Calculated properties

orthorhombic Ta3Pd (Cmmm, orthorhombic)
functional: DFT-PBEsol
conventional cell volume: 134.1 Å³
number of atoms in the cell: 8
volume per atom: 16.76 Å³

monoclinic Pd4In3Sn3 (Pm, monoclinic)
functional: PET-OMat-S (machine-learned potential)
conventional cell volume (20 atoms): 423.9 Å³

Ti4IrRh3As4 (P-43m)
functional: PET-OMAD-S+D3(BJ) (machine-learned potential)
conventional cell volume: 193.4 Å³
number of formula units Z: 1

rhombohedral Eu2Co12Ni3Cd2 (R-3m, rhombohedral)
functional: PBE+U
conventional cell volume (hexagonal axes, Z = 3): 789.4 Å³

tetragonal Cs2ZnCl4F (P4/mmm, tetragonal)
functional: SevenNet-l3i5 (machine-learned potential)
conventional cell volume: 258.8 Å³
number of formula units Z: 1

Mg (Fm-3m)
functional: DFT (r2SCAN)
conventional cell volume (4 atoms): 90.30 Å³
volume per atom: 22.57 Å³

Ra2IBr7 (P1)
functional: PET-MAD-S 1.6 (machine-learned potential)
conventional cell volume: 366.1 Å³
number of formula units Z: 1

tetragonal RhPd (I41/amd, tetragonal)
functional: DFT (r2SCAN)
conventional cell volume (8 atoms): 114.7 Å³

LiBiCr4O8 (I-4m2)
functional: DFT-PBEsol
conventional cell volume (Z = 2): 310.0 Å³
volume per atom: 11.07 Å³

monoclinic PdGeSe4 (P2/m, monoclinic)
functional: HSE06+D3(BJ)
conventional cell volume: 125.9 Å³
number of atoms in the cell: 6

monoclinic Sr5Si2N6 (C2/c, monoclinic)
functional: DFT (r2SCAN)
conventional cell volume (52 atoms): 862.7 Å³
volume per atom: 16.59 Å³

rock-salt LaSe (Fm-3m)
functional: DFT (r2SCAN)
conventional cell volume: 228.0 Å³
number of atoms in the cell: 8
volume per atom: 28.50 Å³

Pd8Sn3 (C2/m)
functional: DFT (r2SCAN)
conventional cell volume: 357.5 Å³
number of formula units Z: 2
volume per atom: 16.25 Å³

trigonal Sc2S (P-3m1, trigonal)
functional: WC
conventional cell volume: 60.32 Å³
number of formula units Z: 1

wurtz-kesterite Li2ZnSnSe4
functional: r2SCAN+rVV10
conventional cell volume (Z = 2): 391.0 Å³

rhombohedral ZnCN2 (R-3m, rhombohedral)
functional: DFT-PBEsol
conventional cell volume (hexagonal axes, 12 atoms): 126.1 Å³
volume per atom: 10.51 Å³